DFT results

ZnIn2Cl2F2 (space group C2/m, No. 12) / r2SCAN+SOC / valence-band spin splitting Δv 0.00 meV / valence-band spin-splitting coefficient α 0.00 eV Å / spin-splitting energy ΔE (CB) 0.00 meV / conduction-band spin-splitting coefficient α 0.00 eV Å
O-terminated diamond(100)–Pt2Si interface / r²SCAN / interfacial energy -1.58 J/m²
BaLu2CoO5 (space group Pnma) / r2SCAN+U / atomic volume 13.2 Å3/atom
Ca5V3O13 (space group P63/m) / r²SCAN / relative change in magnetic moment per unit volumetric strain, (dM/M)/(dV/V) -0.04 / K 60.0 GPa
Ca2BiTaO6 (space group Cmc21, No. 36) / r²SCAN / average second-order on-site IFC of Ca atoms 122 N/m / average second-order on-site IFC of Bi atoms 231 N/m / average second-order on-site IFC of Ta atoms 831 N/m / average second-order on-site IFC of O atoms 199 N/m
Sr7Sn(BO3)6 (space group R-3) / r2SCAN shifted to the HSE06 gap / n(0) 1.70 / clamped-ion dielectric permittivity ε(∞) 2.88 / refractive index n (λ = 589 nm) 1.71 / double refraction at long wavelengths 0.002 / double refraction for 589 nm light 0.002 / Abbe number 62
Cs3Ca2US6 (space group C2/m, No. 12) / r2SCAN+rVV10 / electron effective mass for density of states calculations 8.3 mₑ / conduction band effective density of states Nc at 300 K 6e+20 per cm³ / energy separation to the next conduction band of the same spin 0.00 eV / energy separation to the opposite-spin conduction band minimum 0.39 eV / hole DOS effective mass 22 mₑ / effective density of states in the valence band at 300 K 2.6e+21 per cm³
LaSb5O12 (space group R-3m) / r2SCAN shifted to the HSE06 gap / n(0) 1.98 / clamped-ion dielectric permittivity ε(∞) 3.93 / refractive index n (λ = 589 nm) 2.03 / double refraction at long wavelengths 0.001 / double refraction for 589 nm light 0.002 / Abbe number 30
CaPd2P2 (space group P4/nmm) / r²SCAN / ε2^inter(3 eV) 5.1 / ε2^inter(5 eV) 6.1
Li2CuSiS4 (space group Pmn21, No. 31) / r²SCAN / electron effective mass for density of states calculations 8.9 mₑ / conduction band effective density of states Nc at 300 K 6.6e+20 per cm³ / energy separation to the next conduction band of the same spin 0.00 eV / hole effective mass 1.3 mₑ / hole DOS effective mass 2.2 mₑ / effective density of states in the valence band at 300 K 8.2e+19 per cm³
BaScCuSe3(010) slab (space group P21/m, No. 11), slab thickness = 8.0 Å / TM (remark: doubtful: it includes the strain energy of another functional's geometry) / specific surface energy 0.65 J/m²
CuCr3(PO4)4 (space group Pm, No. 6) / r2SCAN+U / magnetic moment 0.29 μB/atom
Bi2CuO4(100) slab (space group I4/mmm, No. 139), slab thickness = 9.8 Å / r²SCAN / specific surface energy 0.75 J/m²
Pb2MgFeO6 (space group R3, No. 146) / r2SCAN+U / orbital-resolved DOS at EF for Pb 6s (eV⁻¹ per Pb atom) 0.071 / orbital-resolved DOS at EF for Pb 6p (eV⁻¹ per Pb atom) 0.007 / orbital-resolved DOS at EF for Fe 3d (eV⁻¹ per Fe atom) 0.050 / orbital-resolved DOS at EF for O 2p (eV⁻¹ per O atom) 0.042
hexagonal WC(10-10) on a tetragonal Co2B(101) substrate / r2SCAN+rVV10 / work of separation W_sep 4.68 J/m² / shortest nearest-neighbour distance across the interface 1.65 Å / work function of WC minus that of Co2B 1.04 eV
TaFeB4 (space group P6/mmm) / r²SCAN / ε2^inter(3 eV) 18 / ε2^inter(5 eV) 8.5